Computed values

PBEsol predicts that hexagonal TlZn3PAs2 (space group P-6m2) has a volume of the conventional unit cell (Z = 1) of 147.5 Å³.
r2SCAN+U+rVV10 predicts that NaMo2O2Cl6 (space group C2/m) has a unit cell volume of 464.2 Å³ and a number of formula units Z of 2.
MACE-MPA-0 (machine-learned potential) gives LuGaAl2O6 (space group Cm) a unit cell volume of 228.3 Å³ and a number of atoms in the cell of 20.
SCAN gives tetragonal ordered PbGe0.5Sn0.5 (space group P-4m2) a cell volume (4 atoms) of 139.4 Å³ and a volume per atom of 34.86 Å³.
SevenNet-l3i5 (machine-learned potential) gives BiNbN2Cl2 (space group Cmmm) a volume of the unit cell of 230.3 Å³ and a number of formula units Z of 2.
PET-OMAD-S (machine-learned potential) gives rhombohedral PbSnGe2 (space group R3m) a unit cell volume (hexagonal axes, 24 atoms) of 721.9 Å³.
PBEsol predicts that Sr5S4Te (space group I4/m) has a unit cell volume (20 atoms) of 570.0 Å³.
r2SCAN predicts that Sc2Zr2Fe2Si3Ge (space group Cm) has a volume of the unit cell (20 atoms) of 323.6 Å³.
PBEsol predicts that orthorhombic AgPd5Ca6 (space group Cmmm) has a volume of the conventional unit cell (Z = 2) of 512.7 Å³.
r2SCAN predicts that CaHg2Zn2Se5 (space group I-4m2) has a unit cell volume (20 atoms) of 552.0 Å³.
LAK predicts that hexagonal AlNi2Mg (space group P63/mmc) has a cell volume V of 113.6 Å³ and a number of formula units Z of 2.
PBEsol gives NaCl-type gallium telluride a unit cell volume (Z = 4) of 195.2 Å³.
r2SCAN+U+rVV10 gives monoclinic CuAgCsF5 (space group C2/c) a unit cell volume of 513.9 Å³ and a number of formula units Z of 4.
PBE predicts that monoclinic indium(III) oxide (space group C2/m) (remark: doubtful) has a unit cell volume of 288.9 Å³ and a number of atoms in the cell of 20.
PBEsol gives orthorhombic Ru3ZrO8 (space group Immm) a volume of the unit cell of 261.9 Å³ and a number of atoms in the cell of 24.
r2SCAN gives triclinic AuPd72Si23 (space group P1) a volume of the conventional unit cell of 1401 Å³, a number of formula units Z of 1 and a volume per atom of 14.59 Å³.